We ran r2SCAN+rVV10 on Ba3As4 (Fdd2) and found that its unit cell volume is 1831 Å³, its number of atoms in the cell is 56 and its volume per atom is 32.70 Å³. When tetragonal NaLiH2 (P4/mmm, No. 123) is calculated with PET-OMAD-S+D3(BJ) (machine-learned potential), the volume of the conventional unit cell is 40.88 Å³ and the number of formula units Z is 1. We ran r2SCAN on trigonal Zn2Hg2SeTe3 (P3m1, No. 156) and found that its volume of the conventional unit cell is 244.2 Å³ and its number of formula units Z is 1. We ran PBEsol on NaReO3 (Pm-3m) and found that its unit cell volume (Z = 1) is 56.50 Å³ and its volume per atom is 11.30 Å³.